| formula | space group | system | theory | γ$_{surf}$ [J m⁻²] |
|---|---|---|---|---|
| cubic lead(II) titanate | Pm-3m | (210) face | r2SCAN meta-GGA | 0.84 |